Calculated properties

NpCsSeS in P-3m1 was studied in r2SCAN+rVV10 shifted to the HSE06 gap, where its computed absorption threshold measured from the band-gap energy equals 0.45 eV, its direct-transition absorption onset at α = 10 × 10⁴ cm⁻¹ equals 1.78 eV, its coefficient of direct absorption for 589 nm light equals 19 per μm and its ideal solar cell efficiency for a 0.5 μm thick absorber with direct absorption only equals 19.8 %.
Within r2SCAN+U shifted to the HSE06 gap, W2Mn2LaSr3O12 in P1 is found to have a computed absorption threshold measured from the band-gap energy of 0.15 eV, a direct-transition absorption onset at α = 10 × 10⁴ cm⁻¹ of 3.87 eV, a coefficient of direct absorption for 589 nm light of 1.9 per μm and an ideal solar cell efficiency for a 0.5 μm thick absorber with direct absorption only of 24.9 %.
RbGe2SiP3 in Pmc2_1 was studied in r2SCAN+rVV10 shifted to the HSE06 gap, where its computed absorption threshold measured from the band-gap energy equals 0.67 eV, its direct-transition absorption onset at α = 10 × 10⁴ cm⁻¹ equals 2.79 eV, its coefficient of direct absorption for 589 nm light equals 0.82 per μm and its ideal solar cell efficiency for a 0.5 μm thick absorber with direct absorption only equals 12.6 %.
V2PaNa3Te6 in C2/m was studied in r2SCAN+rVV10 shifted to the HSE06 gap, where its computed absorption threshold measured from the band-gap energy equals 0.17 eV, its direct-transition absorption onset at α = 10 × 10⁴ cm⁻¹ equals 2.20 eV, its coefficient of direct absorption for 589 nm light equals 3.7 per μm and its ideal solar cell efficiency for a 0.5 μm thick absorber with direct absorption only equals 21.9 %.
USe2Br2 in P-1 was studied in r2SCAN+rVV10 shifted to the HSE06 gap, where its computed absorption threshold measured from the band-gap energy equals 0.04 eV, its direct-transition absorption onset at α = 10 × 10⁴ cm⁻¹ equals 2.76 eV, its coefficient of direct absorption for 589 nm light equals 0.00 per μm and its ideal solar cell efficiency for a 0.5 μm thick absorber with direct absorption only equals 14.2 %.
Within r2SCAN+rVV10 shifted to the HSE06 gap, UK2GeTe4 in P2/m is found to have a computed absorption threshold measured from the band-gap energy of 0.43 eV, a direct-transition absorption onset at α = 10 × 10⁴ cm⁻¹ of 2.22 eV, a coefficient of direct absorption for 589 nm light of 5.3 per μm and an ideal solar cell efficiency for a 0.5 μm thick absorber with direct absorption only of 19.4 %.
Pu3Na3TeS8 in R-3m was studied in r2SCAN shifted to the HSE06 gap, where its computed absorption threshold measured from the band-gap energy equals 0.21 eV, its coefficient of direct absorption for 589 nm light equals 0.00 per μm and its ideal solar cell efficiency for a 0.5 μm thick absorber with direct absorption only equals 15.8 %.
Nb4OTe9I4 in C2/c was studied in r2SCAN+rVV10 shifted to the HSE06 gap, where its computed absorption threshold measured from the band-gap energy equals 0.35 eV, its direct-transition absorption onset at α = 10 × 10⁴ cm⁻¹ equals 2.01 eV, its coefficient of direct absorption for 589 nm light equals 14 per μm and its ideal solar cell efficiency for a 0.5 μm thick absorber with direct absorption only equals 23.1 %.
CaBaAsI in R3m was studied in r2SCAN+rVV10 shifted to the HSE06 gap, where its computed absorption threshold measured from the band-gap energy equals 0.19 eV, its direct-transition absorption onset at α = 10 × 10⁴ cm⁻¹ equals 2.52 eV, its coefficient of direct absorption for 589 nm light equals 0.00 per μm and its ideal solar cell efficiency for a 0.5 μm thick absorber with direct absorption only equals 17.0 %.
NiK2Te2 in Immm was studied in r2SCAN+rVV10 shifted to the HSE06 gap, where its computed absorption threshold measured from the band-gap energy equals 1.43 eV, its direct-transition absorption onset at α = 10 × 10⁴ cm⁻¹ equals 2.93 eV, its coefficient of direct absorption for 589 nm light equals 0.00 per μm and its ideal solar cell efficiency for a 0.5 μm thick absorber with direct absorption only equals 4.5 %.
NbTeI3 in P2/c was studied in r2SCAN+rVV10 shifted to the HSE06 gap, where its computed absorption threshold measured from the band-gap energy equals 0.21 eV, its direct-transition absorption onset at α = 10 × 10⁴ cm⁻¹ equals 2.20 eV, its coefficient of direct absorption for 589 nm light equals 9.2 per μm and its ideal solar cell efficiency for a 0.5 μm thick absorber with direct absorption only equals 26.6 %.
Ba6BiP3 in P21/m was studied in r2SCAN+rVV10 shifted to the HSE06 gap, where its computed absorption threshold measured from the band-gap energy equals 0.04 eV, its direct-transition absorption onset at α = 10 × 10⁴ cm⁻¹ equals 2.00 eV, its coefficient of direct absorption for 589 nm light equals 12 per μm and its ideal solar cell efficiency for a 0.5 μm thick absorber with direct absorption only equals 27.9 %.
Within r2SCAN+U shifted to the HSE06 gap, Fe3OF5 in Pmn2_1 is found to have a computed absorption threshold measured from the band-gap energy of 1.46 eV, a direct-transition absorption onset at α = 10 × 10⁴ cm⁻¹ of 2.79 eV, a coefficient of direct absorption for 589 nm light of 0.73 per μm and an ideal solar cell efficiency for a 0.5 μm thick absorber with direct absorption only of 7.1 %.
Within r2SCAN+U+rVV10 shifted to the HSE06 gap, In3MnCl5 in I4/mcm is found to have a computed absorption threshold measured from the band-gap energy of 0.01 eV, a direct-transition absorption onset at α = 10 × 10⁴ cm⁻¹ of 3.52 eV, a coefficient of direct absorption for 589 nm light of 0.00 per μm and an ideal solar cell efficiency for a 0.5 μm thick absorber with direct absorption only of 11.8 %.
Within r2SCAN shifted to the HSE06 gap, AlKH2 in Cmcm is found to have a computed absorption threshold measured from the band-gap energy of 0.00 eV, a direct-transition absorption onset at α = 10 × 10⁴ cm⁻¹ of 1.89 eV and an ideal solar cell efficiency for a 0.5 μm thick absorber with direct absorption only of 27.6 %.
Within r2SCAN+rVV10 shifted to the HSE06 gap, AmNaRb2I6 in R-3m is found to have a computed absorption threshold measured from the band-gap energy of 0.12 eV, a direct-transition absorption onset at α = 10 × 10⁴ cm⁻¹ of 2.07 eV and an ideal solar cell efficiency for a 0.5 μm thick absorber with direct absorption only of 22.7 %.